Simulation summary

[r2SCAN+U] lead manganese tungstate [#62]: hole effective mass along b = 3.1 m_0, mh* along c = 11 m_0, mh* along a = 35 m_0
[r2SCAN+rVV10] kermesite (Sb2OS2) [P-1]: mh at 16° to [100] = 0.77 m_0, effective hole mass along a direction 5 degrees from the crystallographic b axis = 1.2 m_0, m* of holes at 3° from the normal to (001) = 12 m_0
[r2SCAN+rVV10] ZrSeSBr2 [#2]: mh* at 22° from [01−1] = 0.87 m_0, mh* at 10° from [110] = 1.9 m_0, mh* at 19° from [1−1−1] = 6.5 m_0
[r2SCAN+rVV10] TlAlTe2 [#140]: hole effective mass mh* in the (001) plane = 0.36 m_0, mh* along c = 4.3 m_0
[r2SCAN+rVV10] K4BiF [Cmcm]: mh* along a = 0.44 m_0, mh* along c = 6.0 m_0, hole effective mass along b = 6.1 m_0
[DFT-r2SCAN] LiBaAgGeS4 [#82]: hole effective mass mh* in the (001) plane = 0.82 m_0, mh* along c = 1.2 m_0
[r2SCAN+U] La2CoInO6 [#14]: hole effective mass along b = 4.1 m_0, mh* along a = 4.4 m_0, effective mass of holes along c* = 8.9 m_0
[r2SCAN+U] NiAs2O6 [#162]: hole effective mass mh* in the (001) plane = 9.5 m_0, mh* along c = 1.5 m_0
[DFT-r2SCAN] Li4PtRhO6 [#5]: mh at 6° to [100] = 2.9 m_0, hole effective mass along b = 7.9 m_0, m* of holes at 6° from the normal to (001) = 18 m_0
[r2SCAN+rVV10] bismuth pentafluoride [#15]: mh* (6° from a*) = 13 m_0, effective mass of holes at 6° to the c-axis = 30 m_0, hole effective mass along b = 33 m_0
[r2SCAN+U] CoGa2TiO6 [R3]: hole effective mass mh* in the (001) plane = 5.9 m_0, mh* along c = 15 m_0
[DFT-r2SCAN] NaCrP2S7 [#5]: mh* at 7° from [10−1] = 3.1 m_0, mh* at 10° from [101] = 6.3 m_0, hole effective mass along b = 6.4 m_0